Calculated properties

Within r2SCAN, harmonic, titanium(IV) carbonate (Ti(CO₃)₂) in P2₁/c, monoclinic is found to have a ratio of the frequencies just above and just below the lowest phonon gap in r2SCAN (1 for a gapless spectrum) of 1.25, a zero-point energy E_ZP from r2SCAN phonons of 111.6 meV per atom and a vibrational contribution to the entropy at 298 K using the r²SCAN functional of 141.3 J/(mol K). Within r2SCAN, harmonic, AcHO in Pnma, orthorhombic is found to have a ratio of the frequencies just above and just below the lowest phonon gap in r2SCAN (1 for a gapless spectrum) of 1.55, a zero-point energy E_ZP from r2SCAN phonons of 71.8 meV per atom and a vibrational contribution to the entropy at 298 K using the r²SCAN functional of 65.7 J/(mol K). MgSc₂O in P6₃/mmc, hexagonal was studied in r2SCAN, harmonic, where its ratio of the frequencies just above and just below the lowest phonon gap in r2SCAN (1 for a gapless spectrum) equals 1.06, its zero-point energy E_ZP from r2SCAN phonons equals 46.3 meV per atom and its vibrational contribution to the entropy at 298 K using the r²SCAN functional equals 95.6 J/(mol K). Cd₇PdSi₈As₄P₁₂ in P1, triclinic was studied in r2SCAN, harmonic, where its ratio of the frequencies just above and just below the lowest phonon gap in r2SCAN (1 for a gapless spectrum) equals 1.04, its zero-point energy E_ZP from r2SCAN phonons equals 45.7 meV per atom and its vibrational contribution to the entropy at 298 K using the r²SCAN functional equals 896 J/(mol K). Sc4Sb3S in Cmmm was studied in r2SCAN+rVV10, harmonic, where its ratio of the frequencies just above and just below the lowest phonon gap in r2SCAN (1 for a gapless spectrum) equals 1, its zero-point energy E_ZP from r2SCAN phonons equals 30.6 meV per atom and its vibrational contribution to the entropy at 298 K using the r²SCAN functional equals 268.8 J/(mol K). Within r2SCAN, harmonic, Ga₅CuTi₄ in P4/m, tetragonal is found to have a ratio of the frequencies just above and just below the lowest phonon gap in r2SCAN (1 for a gapless spectrum) of 1, a zero-point energy E_ZP from r2SCAN phonons of 34.1 meV per atom and a vibrational contribution to the entropy at 298 K using the r²SCAN functional of 307 J/(mol K). ST12 germanium (Ge) was studied in r2SCAN, harmonic, where its ratio of the frequencies just above and just below the lowest phonon gap in r2SCAN (1 for a gapless spectrum) equals 1, its zero-point energy E_ZP from r2SCAN phonons equals 32.6 meV per atom and its vibrational contribution to the entropy at 298 K using the r²SCAN functional equals 33.0 J/(mol K). In the lab, Ge (Fd-3m) shows a standard entropy of 31 J/(mol K) (298 K). Ge₃As₂P in C2/m, monoclinic was studied in r2SCAN+rVV10, harmonic, where its ratio of the frequencies just above and just below the lowest phonon gap in r2SCAN (1 for a gapless spectrum) equals 1.09, its zero-point energy E_ZP from r2SCAN phonons equals 37.1 meV per atom and its vibrational contribution to the entropy at 298 K using the r²SCAN functional equals 186.0 J/(mol K). Within r2SCAN, harmonic, In₂CdSc in P4/mmm, tetragonal is found to have a ratio of the frequencies just above and just below the lowest phonon gap in r2SCAN (1 for a gapless spectrum) of 1.21, a zero-point energy E_ZP from r2SCAN phonons of 22.1 meV per atom and a vibrational contribution to the entropy at 298 K using the r²SCAN functional of 165.6 J/(mol K). NiLa in Cmcm, orthorhombic was studied in r2SCAN, harmonic, where its ratio of the frequencies just above and just below the lowest phonon gap in r2SCAN (1 for a gapless spectrum) equals 1, its zero-point energy E_ZP from r2SCAN phonons equals 16.4 meV per atom and its vibrational contribution to the entropy at 298 K using the r²SCAN functional equals 97.2 J/(mol K). Within r2SCAN, harmonic, Pd₇Ca₅O₁₂ in Pmma, orthorhombic is found to have a ratio of the frequencies just above and just below the lowest phonon gap in r2SCAN (1 for a gapless spectrum) of 1, a zero-point energy E_ZP from r2SCAN phonons of 58.2 meV per atom and a vibrational contribution to the entropy at 298 K using the r²SCAN functional of 502 J/(mol K). HfAlF₇ in P2₁/c, monoclinic was studied in r2SCAN, harmonic, where its ratio of the frequencies just above and just below the lowest phonon gap in r2SCAN (1 for a gapless spectrum) equals 1, its zero-point energy E_ZP from r2SCAN phonons equals 63.3 meV per atom and its vibrational contribution to the entropy at 298 K using the r²SCAN functional equals 172.8 J/(mol K). Within r2SCAN, harmonic, CuYSb₂ in P4/nmm, tetragonal is found to have a ratio of the frequencies just above and just below the lowest phonon gap in r2SCAN (1 for a gapless spectrum) of 1, a zero-point energy E_ZP from r2SCAN phonons of 21.6 meV per atom and a vibrational contribution to the entropy at 298 K using the r²SCAN functional of 167.2 J/(mol K). Within harmonic phonons (r2SCAN, with PBEsol+U's Born charges), CoZnS₂ in P4̄m2, tetragonal is found to have a ratio of the frequencies just above and just below the lowest phonon gap in r2SCAN (1 for a gapless spectrum) of 1.32, a zero-point energy E_ZP from r2SCAN phonons of 41.6 meV per atom, a vibrational contribution to the entropy at 298 K using the r²SCAN functional of 112.0 J/(mol K) and an isochoric heat capacity at 298 K from r2SCAN harmonic lattice dynamics of 89.2 J/(mol K). Sc₃Te₂Se₂ in C2/m, monoclinic (element: Sc) was studied in r2SCAN, harmonic, where its ratio of the frequencies just above and just below the lowest phonon gap in r2SCAN (1 for a gapless spectrum) equals 1, its zero-point energy E_ZP from r2SCAN phonons equals 27.8 meV per atom, its vibrational contribution to the entropy at 298 K using the r²SCAN functional equals 251.3 J/(mol K), its scandium phonon band centre ω_av (r2SCAN) equals 181 cm-1, its scandium mean force constant ⟨F⟩ calculated with r2SCAN equals 94 N/m and its one-dimensional root-mean-square displacement of scandium at 0 K from r2SCAN equals 0.0492 Å. Within harmonic phonons (r2SCAN, with PBEsol+U's Born charges), ZrMn₈Ca₈Si₇O₃₂ in Cm, monoclinic is found to have a ratio of the frequencies just above and just below the lowest phonon gap in r2SCAN (1 for a gapless spectrum) of 1.02, a zero-point energy E_ZP from r2SCAN phonons of 73.0 meV per atom, a vibrational contribution to the entropy at 298 K using the r²SCAN functional of 1047 J/(mol K) and an isochoric heat capacity at 298 K from r2SCAN harmonic lattice dynamics of 1025 J/(mol K).